Computed values

According to r2SCAN meta-GGA, rhombohedral In2Mg15Ca2 (R-3m) has a real relative permittivity (n² − k²) at 633 nm of -28 and an imaginary part of the relative permittivity at 633 nm of 20. At the r2SCAN meta-GGA level, PaTc2Al (P4/mmm) shows a bare Drude plasma energy of 5.78 eV, a lowest principal unscreened plasma frequency of 5.00 eV, a lowest plasmon energy ħω_pl of 16.69 eV, a solar energy absorption of an opaque layer of 41 %, a T_vis of a 10 nm film of 19 % and an energy width ΔE of the hyperbolic window of 0.00 eV. According to r2SCAN meta-GGA, tetragonal AuScY2C (P4/mmm) has a net spin moment with SOC of 0.00 μB per formula unit. At the optB88-vdW level, a neutral iridium vacancy defect (VIr) in tetragonal Pt4IrMg5 (P4/mmm) (40-atom cell, from the pure elements) (remark: doubtful: it includes the strain energy of another functional's geometry) shows a formation enthalpy of 0.28 eV. At the r2SCAN meta-GGA level, orthorhombic Au4YSi2 (Cmmm) shows a number of electrons in occupied 4d states per Y atom of 2.1, an occupied Y 4d band center relative to the Fermi level of -3.15 eV, a number of electrons in occupied 5d states per Au atom of 9.6, an occupied Au 5d band center relative to the Fermi level of -5.26 eV, a number of electrons in occupied 3p states per Si atom of 3.1 and an occupied Si 3p band center relative to the Fermi level of -4.56 eV. According to r2SCAN meta-GGA, tetragonal Pd4Sc3Ca (P4/mmm) has an imaginary dielectric function ε_2 (interband only) at 0.5 eV of 47, an imaginary dielectric function ε_2 (interband only) at 0.75 eV of 39, an imaginary dielectric function ε_2 (interband only) at 1 eV of 28, an imaginary dielectric function ε_2 (interband only) at 1.25 eV of 16, an imaginary dielectric function ε_2 (interband only) at 1.5 eV of 9.1 and an imaginary dielectric function ε_2 (interband only) at 2 eV of 5.6. At the r2SCAN+U level, triclinic Na2CrTi3P6O24 (P1) shows a P–O nearest-neighbor distance of 1.52 Å, a Cr–O nearest-neighbor distance of 1.86 Å, a Ti–O nearest-neighbor distance of 1.89 Å and a Na–O nearest-neighbor distance of 2.36 Å. According to r2SCAN meta-GGA, orthorhombic ordered Ba0.5Sr0.5Si (Amm2) has a (ρλ)_max (worst transport axis) of 118 ×10⁻¹⁶ Ω m². At the r2SCAN shifted to the HSE06 gap level, magnesium scandium selenide spinel shows a refractive index extrapolated to infinite wavelength of 2.54, a clamped-ion dielectric permittivity ε(∞) of 6.46, a refractive index at a wavelength of 589 nm of 2.81, an absorption threshold for vertical transitions at α = 1 μm⁻¹ of 2.44 eV, a calculated absorption edge offset above E_g of 0.41 eV and an absorption threshold for vertical transitions at α = 10 μm⁻¹ of 3.06 eV. At the r2SCAN+U level, monoclinic CaMnS2O8 (C2/m) shows a calculated minimum direct energy gap of 5.08 eV. At the HSE06 + SOC level, hexagonal SnNaP (P6_3mc) shows a S_undoped(600 K) of -190 μV K⁻¹ and a S_undoped(900 K) of -134 μV K⁻¹. According to r2SCAN meta-GGA, tetragonal Zn5Pd4Ta (P4/mmm) has a DOS at E_F with SOC of 0.31 per eV per atom.